When Ca2MgS3 (space group P-3m1) is calculated with r2SCAN+rVV10, the unit-cell volume (6 atoms) is 125.8 Å³. We ran MACE-MPA-0 (machine-learned potential) on Ge1 Hf3 O8 (space group P4/mmm) and found that its unit-cell volume (Z = 1) is 126.6 Å³. When As1 C1 I1 (space group Pmmn) is calculated with r2SCAN+D3(BJ), the unit-cell volume is 205.9 Å³ and the number of atoms in the cell is 6. When Ge1 O6 Si1 Sn1 (space group P312) is calculated with SOGGA11, the unit-cell volume is 87.79 Å³, the number of formula units Z is 1 and the volume per atom is 9.755 Å³. When Ba2 S4 Si1 (space group Pnma) is calculated with r2SCANh, the unit-cell volume is 893.5 Å³ and the number of formula units Z is 4. We ran r²SCAN on CsRb2Bi2Nb3O12 (space group R32) and found that its unit-cell volume (hexagonal axes, Z = 3) is 1191 Å³ and its volume per atom is 19.85 Å³. We ran GGA-PBEsol on Ba2SrPd (space group Immm) and found that its unit-cell volume (8 atoms) is 363.0 Å³. When Re1 S4 Ti1 (space group P-3m1) is calculated with rev-vdW-DF2, the unit-cell volume is 221.4 Å³ and the number of atoms in the cell is 12. We ran r²SCAN on Mg1 Rh2 Sn3 (space group R3m) and found that its unit-cell volume (hexagonal axes) is 371.0 Å³, its number of formula units Z is 3 and its volume per atom is 20.61 Å³. When MgIn2Ge3Te2 (space group C2) is calculated with r²SCAN, the unit-cell volume is 491.5 Å³ and the number of atoms in the cell is 16. When Al3 Ga1 Pd2 Sc3 (space group P-6) is calculated with HSE06, the unit-cell volume is 159.8 Å³ and the number of formula units Z is 1. When Cd2 Rh1 Th1 (space group Cmcm) is calculated with r²SCAN, the unit-cell volume (Z = 4) is 353.6 Å³. We ran r²SCAN on Ca1 Fe2 O4 (space group Fd-3m) and found that its unit-cell volume (Z = 8) is 677.6 Å³ and its volume per atom is 12.10 Å³. We ran PET-OMAD-S (machine-learned potential) on Ge2 W1 (space group P6_222) and found that its unit-cell volume is 134.0 Å³ and its number of atoms in the cell is 9. We ran PET-OMat-S (machine-learned potential) on BaPt3Cu2 (space group P6/mmm) and found that its unit-cell volume is 111.0 Å³ and its number of formula units Z is 1. We ran r2SCAN+rVV10 on Bi1 Ga1 Sr1 (space group Pnma) and found that its unit-cell volume is 380.3 Å³ and its number of atoms in the cell is 12. We ran r2SCAN+rVV10 on As4 Cd1 In2 Sn1 (space group I-42m) and found that its unit-cell volume is 448.8 Å³, its number of formula units Z is 2 and its volume per atom is 28.05 Å³. We ran GGA-PBEsol on Al3 In5 N8 (space group C2/m) and found that its unit-cell volume is 351.9 Å³ and its number of formula units Z is 2. We ran PET-OMat-S (machine-learned potential) on ordered In0.5Ga0.5P0.75Sb0.25 (space group Cm) and found that its unit-cell volume is 414.6 Å³, its number of atoms in the cell is 16 and its volume per atom is 25.91 Å³. When Zr2RuIn8 (space group P4/mmm) is calculated with r²SCAN, the unit-cell volume (Z = 1) is 241.2 Å³. When hexagonal CdSe is calculated with revTPSS, the unit-cell volume (Z = 2) is 115.9 Å³. We ran BEEF-vdW on Al1 C2 Ta2 Zr1 (space group P6_3/mmc) and found that its unit-cell volume is 168.6 Å³ and its number of atoms in the cell is 12. When AgNi2Al3 (space group P2/m) is calculated with r²SCAN, the unit-cell volume is 80.06 Å³ and the number of formula units Z is 1. We ran PBE+U+SOC on Ca1 La1 O6 Ti2 (space group Fm-3m) and found that its unit-cell volume is 485.5 Å³ and its number of formula units Z is 4. When B3 V1 (space group C2/m) is calculated with HSE06, the unit-cell volume (16 atoms) is 121.3 Å³. We ran HSE06 on Au4 Ca1 In2 Sn1 (space group R-3m) and found that its unit-cell volume (hexagonal axes) is 519.6 Å³ and its number of atoms in the cell is 24. When Na2PdH4 (space group I4/mmm) is calculated with GGA-PBEsol, the unit-cell volume (14 atoms) is 180.1 Å³. We ran HSEsol on Ag2 Y1 (space group I4/mmm) and found that its unit-cell volume is 124.2 Å³, its number of atoms in the cell is 6 and its volume per atom is 20.70 Å³. When H6 Pt1 Sr2 (space group Cmce) is calculated with PET-MAD-S 1.6 (machine-learned potential), the unit-cell volume is 437.1 Å³, the number of atoms in the cell is 36 and the volume per atom is 12.14 Å³. When Cr1 In1 Se2 (space group P6_3/mmc) is calculated with r²SCAN, the unit-cell volume is 181.6 Å³ and the number of atoms in the cell is 8. When Al2 Ba1 O4 (space group C2) is calculated with GGA-PBEsol, the unit-cell volume (28 atoms) is 413.1 Å³. When K1 Te1 (space group P6_3/mmc) is calculated with r²SCAN, the unit-cell volume (4 atoms) is 166.5 Å³.